Crystal & Space group & Method & Vibrational entropy S$_{vib}$ at T = 50 K [J/(mol K)] & Vibrational entropy S$_{vib}$ at T = 100 K [J/(mol K)] & Vibrational entropy S$_{vib}$ at T = 200 K [J/(mol K)] & Vibrational entropy S$_{vib}$ at T = 298 K [J/(mol K)] & Vibrational entropy S$_{vib}$ at T = 600 K [J/(mol K)] & Vibrational entropy S$_{vib}$ at T = 1000 K [J/(mol K)] & measured \\
\hline
Ba4LaMn3O12 & R-3m & r2SCAN+U & 56 & 164 & 358 & 510 & 824 & 1070 & - \\
SrN & C2/m & DFT-r2SCAN & 5.2 & 17.8 & 40.6 & 57.0 & 89.0 & 113.6 & - \\
D022 VAl$_3$ & I4/mmm & DFT-r2SCAN & 1.6 & 12.8 & 48.8 & 80.0 & 144.0 & 193.6 & - \\
CaAl$_2$S$_4$ & Fddd & DFT-r2SCAN & 12.6 & 49.7 & 121.8 & 177.8 & 290.5 & 377.3 & - \\
BaSm2PdO5 & P4/mbm & DFT-r2SCAN & 19.8 & 70.2 & 162.0 & 232.2 & 374.4 & 486.0 & - \\
CuFeO(PO$_4$) & Pnma & r2SCAN+U & 6.4 & 30.4 & 85.6 & 134.4 & 245.6 & 340.0 & - \\
ZrTi$_2$O$_6$ & Cm & DFT-r2SCAN & 8.1 & 34.2 & 99.9 & 159.3 & 290.7 & 399.6 & - \\
α-CsCl & Pm$\bar{3}$m & r2SCAN+rVV10 & 20.4 & 46.2 & 78.2 & 97.6 & 132.0 & 157.4 & standard entropy 101.2 J/(mol K) (cubic, 298 K) \\
La$_3$CuGeSe$_7$ & P6$_3$ & r2SCAN+rVV10 & 62 & 179 & 350 & 463 & 667 & 820 & - \\
CoRuF$_6$ & R$\bar{3}$ & r2SCAN+U & 13.6 & 49.6 & 125.6 & 185.6 & 311.2 & 409.6 & - \\
GeSi$_{64}$ & P$\bar{4}$3m & DFT-r2SCAN & 65 & 286 & 819 & 1287 & 2294 & 3088 & - \\
Ag3AsO4 & R3c & DFT-r2SCAN & 52.8 & 111.2 & 196.8 & 258.4 & 382.4 & 480.8 & Ag3AsO4 (cubic, P-43n): standard entropy 276 J/(mol K) (298 K) \\
Ti$_3$O$_3$N$_2$ & Cmcm & DFT-r2SCAN & 4.0 & 22.4 & 74.4 & 124.8 & 240.8 & 336.8 & - \\
weberite-type Ag$_2$NiCrF$_7$ & - & r2SCAN+U & 40 & 104 & 221 & 309 & 485 & 622 & - \\
Na2MnTe2 & Ibam & r2SCAN+rVV10 & 36.0 & 89.5 & 164.0 & 211.5 & 297.0 & 360.5 & - \\
Sc$_2$(SeO$_3$)$_2$(SeO$_4$) & P2$_1$/c & DFT-r2SCAN & 27 & 88 & 208 & 308 & 525 & 705 & - \\
BaMn(PO$_4$)$_2$ & C2/m & r2SCAN+U & 17 & 53 & 132 & 202 & 362 & 502 & - \\
SrCaB$_5$O$_9$Cl·H$_2$O & P1 & DFT-r2SCAN & 20 & 72 & 178 & 272 & 508 & 724 & - \\
TiV$_3$O$_9$ & Cc & r2SCAN+U & 25 & 73 & 176 & 261 & 450 & 606 & - \\
MnFe$_2$F$_6$ & P4$_2$/mnm & r2SCAN+U & 15.3 & 60.3 & 153.9 & 227.7 & 372.6 & 485.1 & - \\
SrAg$_2$TiF$_8$ & P2/m & DFT-r2SCAN & 54 & 137 & 272 & 371 & 565 & 715 & - \\
LuBiO$_3$ & Pnma & DFT-r2SCAN & 15.0 & 43.5 & 94.5 & 134.0 & 213.5 & 275.5 & - \\
LiFeP2O7 & P21 & r2SCAN+U & 8 & 35 & 102 & 164 & 309 & 436 & - \\
ScSn$_2$ & I4$_1$/amd & DFT-r2SCAN & 16.2 & 46.8 & 90.9 & 119.1 & 170.4 & 208.5 & - \\
NiCo$_5$O$_{12}$ & P$\bar{1}$ & r2SCAN+U+rVV10 & 11 & 40 & 130 & 230 & 481 & 693 & - \\
InB4O7 & Pmn21 & DFT-r2SCAN & 8 & 29 & 77 & 128 & 268 & 401 & - \\
BaCuF$_5$ & Immm & DFT-r2SCAN & 23.1 & 67.2 & 142.1 & 198.1 & 309.4 & 396.2 & - \\
BaRhF$_5$ & P2$_1$2$_1$2$_1$ & DFT-r2SCAN & 18.9 & 58.1 & 128.8 & 184.1 & 294.7 & 381.5 & - \\
PbMn2SnO8 & Cmmm & r2SCAN+U & 11 & 47 & 133 & 212 & 389 & 534 & - \\
Ba2InNbO6 & Fm-3m & DFT-r2SCAN & 21 & 73 & 171 & 248 & 404 & 527 & - \\
NiB & Pnma & DFT-r2SCAN & 1.2 & 7.0 & 21.8 & 35.0 & 64.6 & 88.6 & NiB (Cmcm): standard entropy 30.13 J/(mol K) (298.15 K) \\
Ti4O5 & I4/m & r2SCAN+U & 3.6 & 22.5 & 86.4 & 147.6 & 283.5 & 393.3 & - \\